Compound  Space group  Functional  Result
GeBO3  P21/c  DFT-HSE06  calculated direct band gap 6.10 eV; calculated SOC-corrected band gap 6.03 eV; density 2.82 g/cm³; energy relative to competing phases 65 meV atom⁻¹
monoclinic BaNi3Si2  C2/m  DFT-r2SCAN  main component Vzz of the EFG tensor at Ba -13.6 ×10²¹ V/m²; EFG asymmetry parameter η at the Ba site 0.24; magnitude of the Ba quadrupole coupling constant 77.4 MHz; highest-frequency Ba NQR line 39.1 MHz
SrCoGe2O6  C2/c  Boltzmann equation in r2SCAN+U  proportion of κ_lat due to intermode phonon tunnelling at 300 K (Boltzmann transport, r²SCAN+U) 8.44 %; mean fractional linewidth ⟨Γ/ω⟩ at T = 300 K from the r2SCAN+U phonon Boltzmann equation 1.94 %
LaPd2Ga3  P6/mmm  DFT-r2SCAN  ⟨q_Bader⟩(La) 1.53 e; ⟨q_Bader⟩(Pd) -0.74 e; ⟨q_Bader⟩(Ga) -0.02 e